Simulation summary

crystal & space group & theory & result \\
\hline
SrCaRh & Pnma, no. 62 & DFT (PBE) & volume of the unit cell 335.8 Å³; number of atoms in the cell 12; volume per atom 27.98 Å³ \\
Y$_4$Sc$_2$O$_9$ & P2$_1$/c, no. 14 & DFT (PBEsol) & cell volume (Z = 4) 847.2 Å³ \\
delta-hafnium(III) nitride & - & DFT (PBEsol) & cell volume V 90.53 Å³; number of formula units Z 4 \\
rhombohedral barium bismuth oxide & - & r2SCAN meta-GGA & cell volume (hexagonal axes, 30 atoms) 498.8 Å³ \\
α-elemental tantalum & - & DFT (PBEsol) & unit cell volume (2 atoms) 35.36 Å³ \\
Cs$_2$AgYCl$_6$ & Fm-3m, no. 225 & SevenNet-l3i5 (machine-learned potential) & conventional cell volume (Z = 4) 1281 Å³ \\
Mg2CdZnO4 & P4mm & MACE-MPA-0 (machine-learned potential) & cell volume 88.82 Å³; number of formula units Z 1; volume per atom 11.10 Å³ \\
BNbO$_4$ & F-43m, no. 216 & MACE-MPA-0 (machine-learned potential) & unit-cell volume 446.5 Å³; number of formula units Z 4 \\
In$_4$GeBi$_2$S & I-42m, no. 121 & DFT (PBEsol) & unit cell volume (16 atoms) 520.0 Å³; volume per atom 32.50 Å³ \\
ScIrSi$_3$ & I4mm, no. 107 & vdW-DF3-opt1 & volume of the unit cell (10 atoms) 162.9 Å³ \\
TiVSnC & P-3m1, no. 164 & r2SCAN meta-GGA & unit cell volume 113.2 Å³; number of formula units Z 2 \\
GeSnO3 & Pm-3m & PET-OMAD-S (machine-learned potential) & cell volume (5 atoms) 64.43 Å³; volume per atom 12.89 Å³ \\
Hf$_3$Pb & Pm-3m, no. 221 & r2SCAN meta-GGA & unit cell volume (Z = 1) 88.50 Å³ \\
Au$_5$Cl$_4$Br & I4/mmm, no. 139 & DFT (PBEsol) & volume of the unit cell (20 atoms) 443.6 Å³; volume per atom 22.18 Å³ \\
YLuNi$_2$In$_4$ & Amm2, no. 38 & BLYP & unit cell volume (Z = 2) 347.7 Å³ \\
Zr$_{15}$Ni$_{16}$Sn$_{14}$Sb$_2$ & I-42m, no. 121 & r2SCAN meta-GGA & unit cell volume 1821 Å³; number of atoms in the cell 94 \\
half-Heusler ZrCoSb & - & DFT-LDA & unit-cell volume 214.2 Å³; number of atoms in the cell 12 \\
Cs$_2$NiP$_2$ & Cmcm, no. 63 & r2SCAN+rVV10 & volume of the unit cell 582.6 Å³; number of atoms in the cell 20 \\
InB4NSb4 & R3m & PET-MAD-S 1.6 (machine-learned potential) & volume of the conventional unit cell (hexagonal axes, 30 atoms) 533.2 Å³ \\
Re$_6$Al$_3$As & P4/nmm, no. 129 & r2SCAN meta-GGA & cell volume 297.2 Å³; number of formula units Z 2 \\
FeRu$_6$Al$_5$ & Cmmm, no. 65 & r2SCAN meta-GGA & unit cell volume 316.1 Å³; number of atoms in the cell 24 \\
TiSiC2 & P63mc & DFT (PBE) & cell volume V 94.57 Å³; number of formula units Z 2 \\
CsSrH$_3$ & Pm-3m, no. 221 & r2SCAN meta-GGA & volume of the conventional unit cell 114.7 Å³; number of formula units Z 1; volume per atom 22.94 Å³ \\
SrCr$_2$Sb$_2$ & P-3m1, no. 164 & MS-B86bl & conventional cell volume 142.2 Å³; number of formula units Z 1 \\
RuZn & R-3m, no. 166 & r2SCAN meta-GGA & volume of the conventional unit cell (hexagonal axes) 166.3 Å³; number of atoms in the cell 12; volume per atom 13.86 Å³ \\
Sr$_3$Cu$_2$Zn$_2$Sb$_4$ & P-3m1, no. 164 & SOGGA & volume of the conventional unit cell (Z = 1) 280.2 Å³; volume per atom 25.47 Å³ \\
CdHg$_3$Te$_4$ & I-42m, no. 121 & r2SCAN meta-GGA & cell volume V 567.1 Å³; number of atoms in the cell 16 \\
RbCa2InI6 & P21/m & r2SCAN+rVV10 & unit-cell volume (20 atoms) 793.6 Å³ \\
HfTaSe & P4/mmm, no. 123 & r2SCAN+rVV10 & cell volume V (Z = 4) 240.1 Å³ \\
Mg2RuH6 & Fm-3m & r2SCAN meta-GGA & unit-cell volume (36 atoms) 288.4 Å³; volume per atom 8.010 Å³ \\
Ge2Te3Se & Cm & r2SCAN+D3(BJ) & conventional cell volume 408.3 Å³; number of formula units Z 2 \\
simple cubic Bi & Pm-3m & r2SCAN+D3(BJ) & volume of the conventional unit cell 33.86 Å³; number of atoms in the cell 1 \\